crystal; space group; functional; largest eigenvalue of the hole effective mass tensor [m₀]; hole density-of-states effective mass [m₀]; valence band effective density of states N_v at room temperature [per cm³]
Cd2Sn2Sb3P; #5; HSE06 + SOC; 0.61; 0.26; 3.3e+18
PtO; P42/mmc; HSE06 + SOC; 2.3; 0.49; 8.7e+18
alpha-SnO; P4/nmm; HSE06 + SOC; 2.0; 2.0; 6.9e+19